Calculated properties

compound, symmetry, functional, result
skutterudite Rh2Ge3Se3, -, r²SCAN, bulk modulus divided by modulus of rigidity 1.62; longitudinal wave velocity 5.39 km/s; vt 3.14 km/s; mean sound velocity vm 3.48 km/s; Debye temperature θD 383 K; minimal lattice thermal conductivity (k_min) 0.89 W/(m K)
Mo1 S4 Sr1, "I41/amd, #141", GGA-PBEsol, average electron effective mass 0.52 m_e